Computed values

| Formula | Symmetry | Theory | Result |
|---|---|---|---|
| tetragonal Sr2AgMg | No. 123 | DFT (r2SCAN) | unit cell volume 132.4 Å³; number of atoms in the cell 4 |
| Th5Sn3B | P63/mcm | DFT (r2SCAN) | conventional cell volume (Z = 2) 509.6 Å³ |
| rhombohedral Cs2Cd2Br3F3 | No. 166 | DFT-LDA | volume of the unit cell (hexagonal axes) 705.9 Å³; number of atoms in the cell 30 |
| trigonal Ti4Ta5C8F2 | No. 164 | r2SCAN+rVV10 | cell volume 212.8 Å³; number of atoms in the cell 19; volume per atom 11.20 Å³ |
| rhombohedral HgCd3SeTe3 | No. 160 | DFT (PBEsol) | unit cell volume (hexagonal axes) 786.6 Å³; number of atoms in the cell 24; volume per atom 32.78 Å³ |
| triclinic Ba2MoSnAs4 | No. 2 | DFT (r2SCAN) | conventional cell volume 472.6 Å³; number of formula units Z 2 |
| orthorhombic K2NaSc9In6Se18 | No. 63 | DFT (r2SCAN) | unit-cell volume (Z = 4) 3658 Å³; volume per atom 25.40 Å³ |
| tetragonal TaP | No. 109 | DFT (PBE) | unit-cell volume 127.4 Å³; number of formula units Z 4 |
| monoclinic ZrS3 | No. 11 | HSE06+D3 | unit-cell volume 158.2 Å³; number of formula units Z 2 |
| D0a TiCu3 | - | EAM (force field) | unit-cell volume 106.1 Å³; number of atoms in the cell 8 |
| alpha-BaZr(PO4)2 | No. 12 | DFT (r2SCAN) | unit cell volume 361.0 Å³; number of formula units Z 2 |
| Tl2PbCl6 | P-3m1 | mBEEF | volume of the unit cell 282.6 Å³; number of formula units Z 1 |
| monoclinic AlPO4 | No. 4 | PET-MAD-S 1.6 (machine-learned potential) | cell volume 185.2 Å³; number of formula units Z 2 |
| cubic double perovskite Ba2MgWO6 | - | BLYP | unit cell volume (Z = 4) 571.1 Å³ |
| Au3InSnBi | R3 | hybrid DFT (HSE06) | cell volume V (hexagonal axes) 421.3 Å³; number of formula units Z 3 |
| tetragonal PtCd8 | No. 139 | PET-OMAD-S (machine-learned potential) | unit-cell volume (18 atoms) 348.7 Å³; volume per atom 19.37 Å³ |
| hexagonal Fe2InSb | No. 187 | SevenNet-l3i5 (machine-learned potential) | conventional cell volume (Z = 3) 219.7 Å³ |
| monoclinic Sr2GeSe3 | No. 15 | r2SCAN+rVV10 | unit-cell volume 681.4 Å³; number of atoms in the cell 24 |
| Hf3Zr2CN4 | I4/mmm | PET-OMAD-S (machine-learned potential) | volume of the unit cell (20 atoms) 234.1 Å³ |
| triclinic ZnSc11W12O48 | No. 1 | r2SCANh | unit cell volume 826.6 Å³; number of formula units Z 1 |
| CoP | Pnma | DFT-LDA | unit cell volume (8 atoms) 86.97 Å³ |
| rhombohedral Hf3Si3N8 | No. 166 | MACE-MPA-0 (machine-learned potential) | conventional cell volume (hexagonal axes, 42 atoms) 457.1 Å³ |
| monoclinic Sr2GeO2S2 | No. 12 | DFT (PBEsol) | cell volume 253.1 Å³; number of formula units Z 2 |
| orthorhombic YAlO3 | No. 26 | hybrid DFT (HSE06) | unit cell volume 109.1 Å³; number of atoms in the cell 10 |